DFT results

With r2SCAN+rVV10, we obtain for YScTe3 in P21/m an occupation n_4d per Y atom of 1.9, an occupation n_3d per Sc atom of 1.7, an occupation n_5s per Te atom of 1.8, a normalized first moment of the occupied Te 5s projected density of states about the VBM of -10.68 eV, an occupation n_5p per Te atom of 4.6 and a normalized first moment of the occupied Te 5p projected density of states about the VBM of -2.24 eV.
With r2SCAN meta-GGA, we obtain for Nd3Sb5O12 in I-43m a mean atoms-in-molecules (AIM) basin volume for Nd of 16.4 Å³, a mean atoms-in-molecules (AIM) basin volume for Sb of 22.7 Å³ and a mean atoms-in-molecules (AIM) basin volume for O of 14.5 Å³.
With r2SCAN meta-GGA, we obtain for Ca4CeN4 in C2/m (temp. 600 K) a lattice thermal conductivity κL of 2.3 W/(m·K), a lattice thermal conductivity without isotope scattering of 2.3 W/(m·K), a lattice thermal conductivity of a polycrystal with 100 nm grains of 1.9 W/(m·K), a lattice thermal diffusivity (D_lat) of 1.0 mm²/s, an isochoric volumetric heat capacity of 2.24 MJ/(m³ K) and a heat-capacity-weighted anharmonic phonon linewidth as a percentage of frequency of 7.3.
With r2SCAN+rVV10 with HSE06 band edges, we obtain for a substitutional O impurity at the N site (O_{N}) in C11H10Cu2I2N2S in P-1 (2i site, fractional coordinates 0.13, 0.42, 0.38, in equilibrium with the competing phases the host would decompose into) (remark: further charges may be stable) a formation energy at the VBM for charge state 0 of 1.78 eV and a formation energy at the VBM for charge state -1 of 4.48 eV.
With HSE06 hybrid DFT, we obtain for manganese(II) arsenate in P21/c a maximum magnitude of the atomic-sphere moment μ(Mn) of 4.26 μ_B.
With r2SCAN meta-GGA, we obtain for Ti11Fe4Zn9 in Cmmm a magnetic polarization J of 0.15 T and a spin polarization of the density of states at the Fermi level of -11 %.
With DFT (PBEsol), we obtain for BaCa3O4 in Cmmm a Hill shear modulus of 59.45 GPa, an aggregate Young's modulus Y (VRH) of 149.1 GPa, a Voigt-Reuss-Hill Poisson ratio ν_VRH of 0.254, a longitudinal acoustic velocity (polycrystalline average) of 6.447 km s⁻¹ and an aggregate shear-wave velocity VS of 3.704 km s⁻¹.
Calculations on Bi substituting for Se in NbW3S6Se2 in Imm2 (1 in 4) with BEEF-vdW (remark: doubtful: it includes the strain energy of another functional's geometry) yield a ΔE_sub of 2.11 eV.
With r2SCAN meta-GGA, we obtain for the (100) surface of ScRhAu2 in P4/mmm (ending in half a plane of RhAu over ScAu) a surface relaxation Δz of the outer Rh atoms (relative to the slab center, outward positive) of -0.32 Å and a surface relaxation Δz of the outer Au atoms (relative to the slab center, outward positive) of -0.09 Å.
Calculations on Te incorporated on the Ga site in melt-quenched amorphous O-In-Ga-Zn (14.3 at.% In, 14.3 at.% Ga and 14.3 at.% Zn, balance O) (avg. over sites) with HSE06 hybrid DFT (remark: this method failed its lab check; a learned potential made the glass; only 3 of 6 sites gave a value) yield an Anderson effective correlation energy U for the +1 charge state of 2.67 eV.
Calculations on amorphous Sn55Ga29Al16 oxide with r2SCAN+rVV10 (remark: a learned potential made the glass) yield a cv (harmonic, 500 K) of 0.515 J/g·K and a cv (harmonic, 600 K) of 0.534 J/g·K.
With BEEF-vdW, we obtain for NiBiIn4 in P4/mmm a softest optical mode frequency at q = 0 (negative if unstable) of 35.51 cm^-1.
Calculations on the Ta self-interstitial (Ta_{i}) in wolframite-type gallium tantalate in P2/c (at the allowed chemical potentials that minimize its formation energy) with r2SCAN with HSE06 band edges (remark: further charges may be stable) yield a formation energy at the VBM for charge state -1 of 10.75 eV, a formation energy at the VBM for charge state -2 of 15.69 eV and a formation energy at the VBM for charge state -3 of 20.86 eV.
With r2SCAN meta-GGA, we obtain for Hf4C2S in R-3m a wavelength of the dip in R(λ) of 460 nm and a reflectance at the dip of 34 %.
Calculations on BiIn2Te3 in Immm with r2SCAN+rVV10 yield a 6s-projected local density of states at the Fermi level per eV per bismuth atom of 0.015, a 6p-projected local density of states at the Fermi level per eV per bismuth atom of 0.44, a 5s-projected local density of states at the Fermi level per eV per indium atom of 0.38, a 5p-projected local density of states at the Fermi level per eV per indium atom of 0.15, a 5s-projected local density of states at the Fermi level per eV per tellurium atom of 0.031 and a 5p-projected local density of states at the Fermi level per eV per tellurium atom of 0.37.
Calculations on NbVO4 in Cmm2 with r2SCAN+U yield an E_f of -2.80 eV per atom.
With r2SCAN meta-GGA, we obtain for Ni5Ge3 in C2/c (at 300 K) a cubic anharmonicity of the forces at classical thermal amplitudes as a percentage of the harmonic term of 20, a % of heat-carrying phonon scattering from 4ph processes of 18 and an off-diagonal contribution to lattice thermal conductivity in percent of 37.
With HSE06 + spin-orbit coupling, we obtain for AgCuCdSiTe4 in I-4 a Seebeck coefficient α at 600 K without doping of -418 μV/K and a Seebeck coefficient α at 900 K without doping of -261 μV/K.
Calculations on La3FeC3 in Cmcm with r2SCAN meta-GGA yield an occupied C 2p band centre relative to EF of -2.58 eV.
Calculations on MoCr5AlGa in Pmm2 (1 + 1 superlattice) with DFT (PBEsol) yield a DOS within ~0.4 eV of EF of 0.662 states/eV per atom.
With r2SCAN meta-GGA, we obtain for Sr6PdAu2 in Pnnm a D(EF) with spin-orbit interaction of 0.39 per eV per atom.
Calculations on the Dy2MgGe2(100) surface in P4/mbm (outermost layer half a plane of Mg, subsurface Ge) with r2SCAN meta-GGA yield a surface energy per unit area of 1.30 J m-2.
With r2SCAN meta-GGA, we obtain for FeNi12Sn3 in P4/mmm an absolute local spin moment on Fe including SOC of 3.23 μ_B and a total ms (with SOC) of 5.99 μB per formula unit.
With r2SCAN meta-GGA, we obtain for Ba4Zr3TiO12 in I4mm an average high-frequency dielectric constant ε∞ of 4.77.
With r2SCAN+rVV10, we obtain for Ca2ZnSbAs in P21/m a splitting of the top two valence bands of 0.60 eV.
With r2SCAN+rVV10, we obtain for K2LiNpSe4 in P2/m a convex hull distance ΔE_hull of 89 meV per atom, a cohesive energy of 3.80 eV per atom, a D_calc of 4.83 g/cm^3 and a ΔHf (incl. SOC) of -1.413 eV per atom.
With r2SCAN meta-GGA, we obtain for Y2Pt3ZnSi4 in P-4m2 a G of 55.1 GPa, an E-modulus of 147 GPa, a Poisson ratio (ν) of 0.34, a D_calc of 9.13 g/cm^3, a bulk modulus of elasticity of 151 GPa and a universal anisotropy index A^U of 0.36.
With r2SCAN meta-GGA, we obtain for KAs in P212121 (remark: signs depend on the cell's orientation) a frequency-doubling coefficient d14 of -13.8 pm/V.
With r2SCAN meta-GGA, we obtain for BaCaZn2Ga2 in P-3m1 an optical reflectivity R at 450 nm of 47 %, an optical reflectivity R at 550 nm of 55 %, an optical reflectivity R at 633 nm of 55 % and an optical reflectivity R at 650 nm of 55 %.
Calculations on lithium gallium nitride in Ia-3 with r2SCAN meta-GGA yield a mean vibrational wavenumber of the Li sublattice of 453 cm^-1, a mean vibrational wavenumber of the Ga sublattice of 228 cm^-1 and a mean vibrational wavenumber of the N sublattice of 478 cm^-1.
Calculations on Ta8Nb2Al in P-1 with r2SCAN meta-GGA yield an electronic DOS at the Fermi energy of 1.08 per eV per atom.
With DFT (PBEsol), we obtain for CsRb5Au2C8N8 in P1 (remark: doubtful: the cell isn't fully relaxed) an effective mass of electrons of 2.98 m₀.